Calculated properties

Within WC, Cd2Hg4SeTe5 in Cm, No. 8 (lattice fixed to that of Hg4Zn2SeTe5) is found to have a calculated band gap of 0.0 eV.
Within r²SCAN, NiRh2B in Pnma is found to have a calculated band gap of 0.0 eV.
CoSmH6 in R-3m, No. 166 was studied in HSE06 (remark: 4f levels left out), where its calculated band gap equals 2.6 eV.
Within HSE06+D3, InKS2 in C2/c, No. 15 is found to have a calculated band gap of 3.3 eV.